First-principles data

crystal; functional; remark; result
Ba0.5Pb0.5SnO3/Ba0.5Ca0.5SnO3 heterojunction grown on Ba0.5Ca0.5SnO3(001); a dielectric-dependent hybrid + SOC; -; "hole barrier from the first layer into the second 0.678 eV; computed first layer's gap 3.117 eV; computed second layer's gap 4.005 eV"
InAlP (43.75% In)/AlAs heterojunction grown on GaAs(001); HSE06 + SOC; -; "hole barrier from the first layer into the second -0.263 eV; computed first layer's gap 2.177 eV; computed second layer's gap 1.971 eV"
LaSc0.75In0.25O3/SrZr0.25Hf0.75O3 heterojunction grown on LaSc0.75In0.25O3(001); a dielectric-dependent hybrid + SOC; -; "hole barrier from the first layer into the second 0.576 eV; computed first layer's gap 6.370 eV; computed second layer's gap 6.267 eV"
AlGaAs (68.75% Al)/MgS heterojunction grown on Ge(110); HSE06 + SOC; -; "hole barrier from the first layer into the second 2.484 eV; computed first layer's gap 1.948 eV; computed second layer's gap 4.534 eV"
β-Ga2O3/β-Al0.75In0.25GaO3 heterojunction grown on β-In0.25Ga1.75O3(010); a dielectric-dependent hybrid + SOC; this method failed a lab check: barrier for holes; hole barrier from the first layer into the second 0.0171 eV
β-Ga2O3/β-(Al0.625Ga0.375)2O3 heterojunction grown on β-Al0.75Ga1.25O3(010); a dielectric-dependent hybrid + SOC; this method failed a lab check: barrier for holes; hole barrier from the first layer into the second 0.067 eV
β-Al0.25In0.25Ga1.5O3/β-(Al0.25Ga0.75)2O3 heterojunction grown on β-(Al0.25Ga0.75)2O3(001); a dielectric-dependent hybrid + SOC; this method failed a lab check: barrier for holes; hole barrier from the first layer into the second 0.0386 eV
SrSn0.5Ti0.5O3/AgTaO3 heterojunction grown on PrScO3(001); a dielectric-dependent hybrid + SOC; -; "hole barrier from the first layer into the second -0.913 eV; computed first layer's gap 5.014 eV; computed second layer's gap 3.173 eV"
NaNb0.5Sb0.5O3/BiAlO3 on NaNb0.5Sb0.5O3(001); a dielectric-dependent hybrid + SOC; -; "hole barrier from the first layer into the second -0.948 eV; computed first layer's gap 4.894 eV; computed second layer's gap 2.880 eV"
AgNbO3/NaSbO3 heterojunction grown on La0.5Y0.5GaO3(001); a dielectric-dependent hybrid + SOC; -; "hole barrier from the first layer into the second 1.92 eV; computed first layer's gap 2.01 eV; computed second layer's gap 3.75 eV"
GaAs/Al0.125Ga0.875P0.75Sb0.25 heterojunction grown on GaAs(001); HSE06 + SOC; -; "hole barrier from the first layer into the second -0.026 eV; computed first layer's gap 1.304 eV; computed second layer's gap 1.495 eV"
InGaP (56.25% In)/SiGe (90.625% Ge) heterojunction grown on Ge(110); HSE06 + SOC; -; "hole barrier from the first layer into the second -0.915 eV; computed first layer's gap 1.851 eV; computed second layer's gap 0.749 eV"
InP/Hg0.1875Zn0.8125Se0.6875Te0.3125 heterojunction grown on InP(110); HSE06 + SOC; -; "hole barrier from the first layer into the second -0.111 eV; computed first layer's gap 1.38 eV; computed second layer's gap 1.34 eV"
In0.0625Ga0.9375N/Al0.5Ga0.5N on In0.125Al0.875N(0001); HSE06 + SOC; this method failed a lab check: barrier for holes; hole barrier from the first layer into the second 0.505 eV
SrSnO3/Sr0.5Ca0.5SnO3 heterojunction grown on PbSnO3(001); a dielectric-dependent hybrid + SOC; -; "hole barrier from the first layer into the second 0.0668 eV; computed first layer's gap 4.18 eV; computed second layer's gap 4.33 eV"
KNb0.25Sb0.75O3/LaGaO3 on SrTiO3(001); a dielectric-dependent hybrid + SOC; -; "hole barrier from the first layer into the second -0.622 eV; computed first layer's gap 3.645 eV; computed second layer's gap 5.777 eV"